First-principles data

| Crystal | Space group | Method | Result |
|---|---|---|---|
| Nb4Pd3PtSi8 | I-42m | PBEsol | unit-cell volume (Z = 2) 476.6 Å³ |
| Na₅NpO₆ (sodium neptunium oxide) | C2/m | PBEsol | cell volume V 310.1 Å³; number of atoms in the cell 24 |
| intermetallic Na₂AgPd₃Al₄ | P4̄m2 | r2SCAN | conventional cell volume 188.3 Å³; number of formula units Z 1 |
| breyite (calcium metasilicate) | P1̄ | r2SCAN | volume of the unit cell (30 atoms) 375.3 Å³ |
| MgAlSb (magnesium aluminum antimonide) | R3̄m | r²SCAN+rVV10 | volume of the conventional unit cell (hexagonal axes, 36 atoms) 883.8 Å³ |
| HfZrSi₂Se₈ | I4̄ | PBEsol | unit-cell volume 516.7 Å³; number of atoms in the cell 24 |
| intermetallic HfTa₃Nb₂Au₂ | I4mm | PBEsol | cell volume V (Z = 2) 284.3 Å³; volume per atom 17.77 Å³ |
| Cd₅HgS₄Se₂ | P3m1 | HSE06 | unit-cell volume 321.7 Å³; number of formula units Z 1 |
| ZnY₂SiN₄ | I4̄2m | PBEsol | volume of the unit cell (Z = 2) 222.1 Å³ |
| Sc₃BiN₂ (scandium bismuth nitride) | P6₃/mmc | PET-OMat-S (machine-learned potential) | cell volume V 188.9 Å³; number of formula units Z 2 |
| intermetallic CoPt₄Ni₄ | I4/mmm | PBEsol | unit-cell volume 228.7 Å³; number of formula units Z 2 |
| xenotime holmium orthophosphate | - | rVV10 | unit cell volume (24 atoms) 291.4 Å³ |